At the PET-OMat-S (machine-learned potential) level, Cu3YP (space group P4mm) shows a unit cell volume (Z = 1) of 77.38 Å³. According to HSE06 hybrid DFT, GaYCu2S4 (space group I-4) has a unit cell volume of 338.3 Å³, a number of atoms in the cell of 16 and a volume per atom of 21.14 Å³. According to HSEsol, MgAg16Ca7Te16 (space group P-3m1) has a unit cell volume (Z = 1) of 1054 Å³ and a volume per atom of 26.34 Å³. At the r2SCAN meta-GGA level, Ni2Y3 (space group C2/m) shows a unit cell volume (20 atoms) of 454.0 Å³.